Simulation summary

PtNi$_{3}$Si$_{4}$ in Pm / PBEsol / conventional cell volume 100.9 Å³ / number of formula units Z 1
ZnSnNCl in Pna2$_{1}$ / r2SCAN / unit-cell volume 310.6 Å³ / number of formula units Z 4
1T-palladium disulfide / HSE06+D3(BJ) / volume of the unit cell 48.39 Å³ / number of atoms in the cell 3
Ti$_{4}$PtZn in Cmmm / PBEsol / volume of the unit cell (Z = 2) 186.8 Å³ / volume per atom 15.56 Å³
TaMo$_{3}$ in Immm / r2SCAN / conventional cell volume (Z = 2) 129.6 Å³ / volume per atom 16.20 Å³
ZrTa2MoSi8 in C222 / PET-OMAD-S (machine-learned potential) / unit cell volume (Z = 2) 347.6 Å³ / volume per atom 14.48 Å³
W$_{2}$CrN$_{3}$ in P1 / PBE / cell volume V 59.03 Å³ / number of formula units Z 1
Lu$_{2}$Se$_{2}$ClF in Cmcm / rev-vdW-DF2 / unit cell volume (Z = 4) 576.7 Å³
Sr$_{2}$RhAl in R3m / LDA / volume of the unit cell (hexagonal axes) 362.1 Å³ / number of atoms in the cell 12
AgAl in I41/amd / RPBE / unit-cell volume 141.0 Å³ / number of formula units Z 4
RbSnBr3 in Pmc21 / r2SCAN+rVV10 / unit cell volume (Z = 2) 368.7 Å³
Pb$_{2}$In$_{3}$Br$_{7}$ in Cmc2$_{1}$ / r2SCAN / unit-cell volume (Z = 4) 1764 Å³
CdMg2Se3 in P-3m1 / RPBE / volume of the conventional unit cell 137.1 Å³ / number of formula units Z 1 / volume per atom 22.85 Å³
Al2B4N5Sb in R3 / PBEsol / volume of the conventional unit cell (hexagonal axes) 351.2 Å³ / number of atoms in the cell 36
ordered Ga$_{0.2}$Al$_{0.8}$Sb in I-4m2 / MACE-MPA-0 (machine-learned potential) / volume of the unit cell (20 atoms) 597.5 Å³
Li$_{2}$AgAsS$_{4}$ in I-42m / PBEsol / volume of the unit cell 324.4 Å³ / number of atoms in the cell 16